DFT results

## InCl (space group P63/mmc)
vdW-DF3-opt1 results
lowest optical phonon at the zone centre (negative if imaginary): -56.01 cm⁻¹

## Cs2TeO4 (space group I4/mmm, no. 139)
r2SCAN meta-GGA results
lowest optical phonon at the zone centre (negative if imaginary): 78.10 cm⁻¹
mean electronic relative permittivity: 3.701
long-wavelength refractive index (mean over directions): 1.924
birefringence (extraordinary less ordinary index): -0.170